{"formula": "CaMgZnF6 (calcium magnesium zinc fluoride)", "sg": "P-31c", "case": "neutral vacant magnesium site, Mg-rich growth conditions", "xc": "DFT-r2SCAN", "E_f [eV]": 12.66}
{"formula": "Cr(110)/lithium niobate-type LiTaO3(10−10) interface", "xc": "r2SCAN+rVV10 with HSE06 band edges", "n-type barrier height [eV]": 0.63}
{"formula": "CoPt2Cu", "sg": "R3m", "xc": "EAM (force field)", "shear modulus (VRH average) [GPa]": 59.34, "VRH Young's modulus [GPa]": 161.4, "elastic stiffness coefficient c11 [GPa]": 299.1, "elastic stiffness coefficient c12 [GPa]": 163.4, "elastic stiffness coefficient c13 [GPa]": 132.3, "elastic stiffness coefficient c33 [GPa]": 284.0}
{"formula": "Re-Ni compound ReNi7", "sg": "Fm-3m", "xc": "DFT (LDA)", "D(E) averaged from about 0.2 eV below to about 0.2 eV above E_F [states/eV per atom]": 1.661, "spin polarization ratio near the Fermi energy [%]": -9.69, "largest local magnetic moment (spin contribution) [Bohr magnetons]": 0.236}
{"formula": "Ca-Ti-Ir-Al compound CaTiIr2Al", "sg": "I-4m2", "xc": "DFT-r2SCAN", "density of states at the Fermi level with spin-orbit coupling [per eV per atom]": 0.55, "cohesion energy calculated with SO coupling [eV/atom]": 5.44}
{"formula": "Mn-Ni-Rh compound MnNi3Rh4", "sg": "Pmma", "xc": "DFT-r2SCAN", "volume per atom [Å³ per atom]": 12.7}
{"formula": "In2CuO4", "sg": "I4/mmm", "xc": "DFT-PBEsol", "frequency of the lowest Γ-point optical mode (negative values denote imaginary frequencies) [cm-1]": -216.3}
{"formula": "chalcopyrite CdSnSb2", "case": "holes in the valence band", "xc": "r2SCAN with spin–orbit coupling", "remark": "The undoped crystal's own electrons and holes change the coefficient by 10 μV/K or more up to 10¹⁹ per cm³ at 300 K, up to 10¹⁹ at 600 K and up to 10²⁰ at 900 K, and the second set's often at heavier doping and lower temperature too. Those values, of which some even have their sign reversed, hang on the gap, and on giving electrons and holes the same relaxation time. r2SCAN usually makes a gap too narrow", "max. power factor/τ (Seebeck magnitude ≥ 100 μV/K, T = 600 K) [×10¹⁰ W/(m K² s)]": 13, "max. power factor/τ (Seebeck magnitude ≥ 100 μV/K, T = 900 K) [×10¹⁰ W/(m K² s)]": 28}
{"formula": "Al0.78Si0.22O1.447N0.109 glass", "xc": "r2SCAN+rVV10", "remark": "a learned potential made the glass", "dens. [g/cm^3]": 2.989, "Young modulus [GPa]": 138.006, "average cation coordination number": 4.397, "mean bond distance [Å]": 1.777, "per-atom formation energy [eV/atom]": -2.991}
{"formula": "NiSeO2", "sg": "P1", "xc": "r2SCAN+U", "3d-projected electron count per Ni site in the occupied bands": 8.2, "Ni 3d-band center vs. VBM (occupied states) [eV]": -3.85, "4p-projected electron count per Se site in the occupied bands": 3.0, "Se 4p-band center vs. VBM (occupied states) [eV]": -3.95, "2p-projected electron count per O site in the occupied bands": 4.8, "O 2p-band center vs. VBM (occupied states) [eV]": -4.23}
{"formula": "Zr5Pb3", "sg": "P63/mcm", "case": "(11-22) surface", "xc": "DFT-r2SCAN", "WF [eV]": 3.79}
{"formula": "ScGaCr2O6 (scandium gallium chromium oxide)", "sg": "R3", "xc": "r2SCAN+U", "elastic modulus c11 [GPa]": 374, "elastic modulus c12 [GPa]": 172, "elastic modulus c13 [GPa]": 149, "elastic modulus c33 [GPa]": 315, "elastic modulus c44 [GPa]": 117, "elastic modulus c14 [GPa]": -3.1}
{"formula": "Sc3 Si1 Te2", "sg": "C2/m", "xc": "DFT-r2SCAN", "ε′(633 nm)": 5.9, "dielectric loss factor ε″ at 633 nm wavelength": 13}
{"formula": "NdCrS3", "sg": "Pnma", "case": "at 300 K", "xc": "DFT-r2SCAN", "single-grain lattice thermal conductivity κ_l (a axis, 100 nm grain) [W/(m K)]": 2.1, "κ_L along b in a single 100 nm grain [W/(m K)]": 5.6, "intragrain lattice thermal conductivity along c for a grain size of 100 nm [W/(m K)]": 2.3}
{"formula": "monoclinic fergusonite-type HoNbO4", "xc": "DFT-r2SCAN", "valence-band hole effective mass at an angle of 24° to the reciprocal axis a* [m_0]": 1.3, "hole effective mass m_h* at 24° from [001] [m_0]": 2.3, "b-axis hole mass m_h,b [m_0]": 7.5}
{"formula": "LiAc2InS5 (lithium actinium indium sulfide)", "sg": "Cmc21", "xc": "DFT-r2SCAN", "enthalpy of formation [eV/atom]": -1.91}